First-principles data

Within r²SCAN with HSE06 band edges, the F_O defect in CaGe₂O₅ [P1̄] (site multiplicity 2, Wyckoff letter i, coordinates 0.07, 0.93, 0.25) (remark: further charges may be stable) is found to have an unpaired electron count at charge +1 of 0.00 and an unpaired electron count at charge 0 of 1.
Within r²SCAN with HSE06 band edges, the O_P defect in PdP₂ [C2/c] is found to have an unpaired electron count at charge +1 of 0.00, an unpaired electron count at charge 0 of 1 and an unpaired electron count at charge -1 of 0.00.
Within r²SCAN with HSE06 band edges, the Mg_Al defect in GaAl₃O₆ [R3̄] (Wyckoff position 6c at (0, 0, 0.43)) (remark: further charges may be stable) is found to have an unpaired electron count at charge 0 of 1 and an unpaired electron count at charge -1 of 0.00.
Within r²SCAN+rVV10 with HSE06 band edges, the V_Sr defect in Sr₃AlSb₃ [Cmce] (on the 8f position with (x, y, z) = (0, 0.19, 0.15)) (remark: further charges may be stable) is found to have an unpaired electron count at charge -1 of 1 and an unpaired electron count at charge -2 of 0.00.
Within r²SCAN+rVV10 with HSE06 band edges, the V_Se defect in Bi₄GeSe₇ [P3̄m1] (Wyckoff position 2d (1/3, 2/3, 0.65)) (remark: By its imaginary polar vibration the perfect crystal would distort at 0 K, and these numbers are for the undistorted form) is found to have an unpaired electron count at charge +2 of 0.00, an unpaired electron count at charge +1 of 1 and an unpaired electron count at charge 0 of 0.00.
Within r²SCAN+rVV10 with HSE06 band edges, the Al_Mg defect in MgBe₂Te₃ [Cc] is found to have an unpaired electron count at charge +1 of 0.00, an unpaired electron count at charge 0 of 1 and an unpaired electron count at charge -1 of 0.00.
The Nᵢ defect in wurtzite-derived Zn₃WN₄ was studied in r²SCAN with HSE06 band edges (remark: further charges may be stable), where its unpaired electron count at charge +3 equals 0.00, its unpaired electron count at charge +2 equals 1, its unpaired electron count at charge +1 equals 0.00, its unpaired electron count at charge 0 equals 1, its unpaired electron count at charge -1 equals 0.00 and its unpaired electron count at charge -3 equals 0.00.
Within r²SCAN with HSE06 band edges, the C_P defect in RbNaZn₂P₂ [P3̄m1] is found to have an unpaired electron count at charge 0 of 1 and an unpaired electron count at charge -1 of 0.00.
Within r²SCAN with HSE06 band edges, interstitial H in K2UO4 [I4/mmm] is found to have an unpaired electron count at charge +1 of 0.00 and an unpaired electron count at charge 0 of 1.
The Nb_Cu defect in sulvanite Cu₃NbS₄ was studied in r²SCAN with HSE06 band edges, where its unpaired electron count at charge +2 equals 0.00, its unpaired electron count at charge +1 equals 1 and its unpaired electron count at charge -1 equals 1.
The O_F defect in GaF₃ [R3̄c] was studied in r²SCAN with HSE06 band edges, where its unpaired electron count at charge +1 equals 2, its unpaired electron count at charge 0 equals 1 and its unpaired electron count at charge -1 equals 0.00.
Within r²SCAN+rVV10 with HSE06 band edges, the Sb_Se defect in RbAgSe₄ [P2₁2₁2₁] (position 4a, x/a = 0.14, y/b = 0.36, z/c = 0.82) is found to have an unpaired electron count at charge +1 of 0.00, an unpaired electron count at charge 0 of 1 and an unpaired electron count at charge -1 of 0.00.
The Fe_Ca defect in SrCa₅O₆ [C2/m] (Wyckoff position 4h (0, 0.17, 0.5)) was studied in r²SCAN with HSE06 band edges, where its unpaired electron count at charge +3 equals 3, its unpaired electron count at charge +2 equals 4, its unpaired electron count at charge +1 equals 5, its unpaired electron count at charge 0 equals 4 and its unpaired electron count at charge -1 equals 3.
Fe on Sc's site in SrCuScS3 [Cmcm] was studied in r²SCAN with HSE06 band edges (remark: further charges may be stable), where its unpaired electron count at charge 0 equals 5 and its unpaired electron count at charge -1 equals 4.
The Cl_O defect in SrCu₂O₄ [I4₁/a] was studied in r²SCAN with HSE06 band edges, where its unpaired electron count at charge +1 equals 0.00 and its unpaired electron count at charge 0 equals 1.
Within r²SCAN+rVV10 with HSE06 band edges, C on As's site in K2Mg2AsP [P4mm] is found to have an unpaired electron count at charge +1 of 2, an unpaired electron count at charge 0 of 1 and an unpaired electron count at charge -1 of 0.00.